Calculated properties

CuScGe (space group P-62m) / DFT-PBEsol / volume of the conventional unit cell (9 atoms): 141.4 Å³ / volume per atom: 15.71 Å³